{"formula": "BaInO₅Ta", "sg": "C2/c", "xc": "DFT-r2SCAN", "vibrational frequency with the highest IR intensity [cm⁻¹]": 496, "IR intensity of the most intense mode [km/mol]": 1540, "total intensity of the IR-active modes [km/mol]": 9446, "maximum polar-mode LO frequency ωLO [cm⁻¹]": 737}
{"formula": "AsIn₄Sb₃", "sg": "P-43m", "case": "Ga as a dilute alloying solute", "xc": "r2SCAN+rVV10", "remark": "it replaces In", "E_sol at the solubility limit [eV]": 0.22, "volume change [Å³ per solute atom]": -13.0}